Calculated properties

W7Ti (space group P4/mmm)
functional: optB86b-vdW
total magnetic moment per formula unit: 0.00 μB

rhombohedral FeBiO3 (space group R3c)
functional: r²SCAN
total magnetic moment per formula unit: 0.00 μB

MnZn3 (space group Pm-3m)
functional: PBEsol
remark: not the ground state
total magnetic moment per formula unit: 2.33 μB

In3MgTe4 (space group Pm-3m)
functional: r²SCAN
total magnetic moment per formula unit: 0.00 μB

Mg7TiO9 (space group I4/mcm)
functional: HSE06
total magnetic moment per formula unit: 0.00 μB

Gd4Ca3O9 (space group R3)
functional: r²SCAN
total magnetic moment per formula unit: 0.00 μB

Fe2NiO4 (space group Pmma)
functional: r²SCAN
total magnetic moment per formula unit: 0.00 μB

Cu2CeGe2 (space group I4/mmm)
functional: r²SCAN
remark: other calculations of this phase find no net moment
total magnetic moment per formula unit: 0.76 μB